Computed values

Within r2SCAN+rVV10, amorphous Ga₂₈Sb₁₂Se₆₀ (remark: a learned potential made the glass) is found to have a vibrational entropy at 300 K of 4.77 k_B per atom and a ZPE of 26.7 meV per atom.
trigonal ordered MgS₀.₅Te₀.₅ [P3m1, no. 156] was studied in PET-OMAD-S (machine-learned potential), where its lowest optical-branch frequency at the BZ center (negative for an imaginary mode) equals 54.36 cm⁻¹, its mean linear expansion coefficient α at 300 K equals 3.289 10⁻⁶/K, its linear thermal expansion coefficient perpendicular to the c axis at 300 K equals 3.571 10⁻⁶/K, its α_c at 300 K equals 2.726 10⁻⁶/K, its mode-averaged Grüneisen parameter at T = 300 K equals 0.302 and its heat capacity at constant pressure (300 K) equals 45.94 J/(mol K).
Within r2SCAN, harmonic, at constant volume, CaRh2Si [P63/mmc] is found to have a constant-volume heat capacity at 298 K (r2SCAN, harmonic approximation) of 92.0 J/(mol K).
Within r2SCAN meta-GGA, tetragonal YFe₄Sn₆ [I-42m, no. 121] is found to have an energy above the convex hull of 158 meV per atom, a cohesive energy of 3.87 eV atom⁻¹, a DOS at E_F of 0.36 per eV per atom, a band-structure Sommerfeld coefficient γ_band of 9.3 mJ/(mol K²), a density ρ of 7.53 g/cm3 and a ΔH_f (incl. SOC) of -0.015 eV atom⁻¹.